Computed values

* NaBiSeS (R3m): r2SCAN+rVV10 distance between the nearest bismuth and sulfur atoms 2.85 Å, distance between the nearest sodium and sulfur atoms 2.90 Å, distance between the nearest bismuth and selenium atoms 2.92 Å
* orthorhombic silver copper sulfide (AgCuS) (Cmcm, orthorhombic): r2SCAN+SOC (remark: The undoped crystal's own electrons and holes change the coefficient by 10 μV/K or more up to 10¹⁹ per cm³ at 600 K and up to 10²⁰ at 900 K, and the second set's often at heavier doping and lower temperature too. Those values, of which some even have their sign reversed, hang on the gap, and on giving electrons and holes the same relaxation time. r2SCAN usually makes a gap too narrow. HSE06 gives these bands a gap of 1.04 eV) thermopower S (undoped, c direction, 300 K) -636 μV K⁻¹, thermopower S (undoped, c direction, 600 K) -447 μV K⁻¹, thermopower S (undoped, c direction, 900 K) -380 μV K⁻¹
* triclinic Fe4Te3Se (P1, triclinic): r2SCAN+rVV10 net spin moment 0.00 Bohr magnetons per atom
* La2SnSe4 (C2/m): r2SCAN and r2SCAN+rVV10 clamped-ion dielectric permittivity ε(∞) 8.25, ε_ion 51.7, n 2.87, optical anisotropy Δn 0.263, below-bandgap Fresnel reflectance 0.234, optical polarizability 37.9 Å³ per formula unit
* monoclinic LaMg9Pd3 (C2/m, monoclinic): r²SCAN stiffness coefficient c11 121 GPa, stiffness coefficient c12 28.4 GPa, stiffness coefficient c13 37.4 GPa, stiffness coefficient c22 87.3 GPa, stiffness coefficient c23 52.7 GPa, stiffness coefficient c33 95.0 GPa
* orthorhombic copper(II) gallate (CuGa2O4) (Pmma, orthorhombic): r2SCAN+U maximum local magnetic moment 0.69 Bohr magnetons, magnetization 0.00 T, min(E_non-FM) − EFM -27 meV per magnetic atom
* rhombohedral Ca2Ag12Al5 (R-3m, rhombohedral): r²SCAN bulk modulus 87 GPa
* orthorhombic LaRhPt (Imma, orthorhombic): r²SCAN DOS at the Fermi level 0.65 per eV per atom
* orthorhombic GaAl2P2N (Imm2, orthorhombic): HSE theoretical direct band gap 1.635 eV
* CaB5O8(OH)·H2O (P21/c), Li on Ca's site: r2SCAN+rVV10 with HSE06 band edges (remark: further charges may be stable) emission linewidth at 300 K for electron capture by the 0 charge state 1.26 eV
* hexagonal TaCr2B6 (P6/mmm, hexagonal): r2SCAN+SOC local orbital moment on Cr for spin quantisation along the c axis 0.023 Bohr magnetons
* hexagonal molybdenum ditelluride (MoTe2) (P-6m2, hexagonal), two-dimensional (2D) nanosheet, 1 layer: HSE06+BSE lowest direct exciton binding energy 0.402 eV, photon energy of the first optically allowed exciton resonance 1.079 eV
* monoclinic Sc3Hf2ZrN6 (C2/m, monoclinic): PET-OMat-S (machine-learned potential) E_f -1.96 eV/atom
* monoclinic La2MnO6 (C2/c, monoclinic): r2SCAN+U shifted to the HSE06 gap theoretical absorption onset energy minus bandgap 0.23 eV, energy at which direct absorption first reaches 10 per micrometre 3.04 eV, direct absorption coefficient at 589 nm 0.91 per μm, η_max of an ideal 0.5 μm thick solar cell (direct transitions only) 15.2 %
* triclinic MnNpO4(OH)2 (P-1, triclinic): r2SCAN+U cell volume per atom 10.8 Å3/atom
* rhombohedral Cd2HgBe2S5 (R3m, rhombohedral): GGA-PBEsol lowest ω_opt(Γ) (< 0 if imaginary) 25.12 1/cm